Computed values

Within r²SCAN, LuNiP [P63/mmc] is found to have an average imaginary part of the interband relative permittivity (800–2500 nm) of 16.

Within r²SCAN, MgZnSnF6 [P312] is found to have a largest linear electro-optic coefficient of 0.60 pm/V, a maximum electro-optic figure of merit n³r of 2.61 pm/V and a largest electro-optic n³r normalised to the permittivity along the field of 0.12 pm/V.

Within r²SCAN, Zr2RuAu [P4/mmm] is found to have a bulk elastic modulus of 162 GPa.

Within r²SCAN+U, AcMoO3 [Imma] is found to have an actinium 6d occupation number per atom of 1.1, a normalized first moment of the occupied Ac 6d projected density of states about the VBM of -4.15 eV, an actinium 5f occupation number per atom of 0.4, a normalized first moment of the occupied Ac 5f projected density of states about the VBM of -3.65 eV, a molybdenum 4d occupation number per atom of 4.1 and a normalized first moment of the occupied Mo 4d projected density of states about the VBM of -2.81 eV.

Within r²SCAN, IrAsTe [P213] (T/K = 300) is found to have a phonon frequency below which 50% of the heat is carried of 67 1/cm and a phonon frequency below which 90% of the heat is carried of 122 1/cm.

Zn2GeO4 (zinc germanate) [R-3] was studied in HSE, where its electronic contribution to the dielectric constant equals 3.07, its refractive index n equals 1.75, its n_max − n_min equals 0.033, its electronic zero-frequency reflectivity R(0) equals 0.075 and its αe equals 9.05 Å³ per formula unit. In the lab, it shows a refractive index of 1.802 (hexagonal, at 589 nm, along c).

KCuHgCl5 [C2/c] was studied in r²SCAN+U+rVV10, where its mean atoms-in-molecules (AIM) basin volume for K equals 21.4 Å3, its mean atoms-in-molecules (AIM) basin volume for Cu equals 13.6 Å3, its mean atoms-in-molecules (AIM) basin volume for Hg equals 20.1 Å3 and its mean atoms-in-molecules (AIM) basin volume for Cl equals 31.1 Å3.

Cs2NaAlP2 [Ibam] was studied in r²SCAN+rVV10 shifted to the HSE06 gap, where its calculated onset–gap separation (E_onset − E_gap) equals 0.32 eV, its threshold energy for direct absorption of 10 per micrometer equals 3.09 eV, its α_dir(589 nm) equals 0.00 per μm and its ideal solar cell efficiency η (thickness L = 0.5 μm, direct absorption) equals 9.7 %.

K4MgU3N8 [R-3m] was studied in HSE, where its bandgap calculated with spin–orbit coupling (SOC) equals 2.32 eV.

Within r²SCAN+rVV10, Ba2BiAt [R-3m] is found to have a Bi quadrupolar coupling magnitude of 113 MHz, a position of the highest-frequency peak in the bismuth NQR spectrum of 18.8 MHz, a principal component of the electric field gradient at the astatine site of -8.61 ×10²¹ V/m² and an asymmetry parameter of the electric field gradient at At of 0.00.

Within r²SCAN, KCuZrS3 [Cmcm] (T/K = 300) is found to have a median group velocity vg of the heat carriers in the most thermally resistive direction of 1.7 km s⁻¹ and a median τ of heat-carrying phonons along the direction of lowest κ of 12 ps.

The O_F defect in BaGa(BO3)F2 [P63/m] was studied in HSE, where its (+1/+2) thermodynamic transition level above the valence band edge equals 0.15 eV, its (+1/+2) thermodynamic transition level below the conduction band edge equals 7.06 eV, its (0/+1) thermodynamic transition level above the valence band edge equals 1.87 eV, its (0/+1) thermodynamic transition level below the conduction band edge equals 5.34 eV, its (-1/0) thermodynamic transition level above the valence band edge equals 2.73 eV and its (-1/0) thermodynamic transition level below the conduction band edge equals 4.48 eV.

Pb2(C2O4)Cl2 [C2/m] was studied in r²SCAN, where its closest C–O contact distance equals 1.26 Å, its closest Pb–O contact distance equals 2.50 Å and its closest Pb–Cl contact distance equals 3.01 Å.

Within BEEF-vdW, the Pb_Al defect in Zr5AlC2 [P-6m2] (1/4 substitution) is found to have a near-Fermi-level density of states (DOS, window half-width ≈ 0.4 eV) of 0.563 states/eV per atom.

Within r²SCAN+rVV10, Ba4OBr6 [P63mc] is found to have an elastic stiffness C11 of 52.6 GPa, an elastic stiffness C12 of 25.2 GPa, an elastic stiffness C13 of 22.3 GPa, an elastic stiffness C33 of 39.6 GPa and an elastic stiffness C44 of 11.9 GPa.

Within r²SCAN+rVV10, the InSe(0001) [P63/mmc]/trigonal La2O3(0001) interface is found to have a work of separation per unit area of 0.405 J/m^2, a closest atomic contact across the interface of 3.41 Å and an interface dipole potential of -0.173 eV.